Compound & Space group & Method & Unscreened plasma energy of free electrons [eV] & Least unscreened plasma energy over polarisations [eV] & Lowest plasmon [eV] & Sunlight absorbed by an opaque piece [%] & Daylight through a 10 nm film [%] & Width of hyperbolic range [eV] \\
\hline
Ti2IrPt & Cmmm & DFT (r2SCAN) & 5.20 & 5.11 & 12.50 & 41 & 18 & 0.00 \\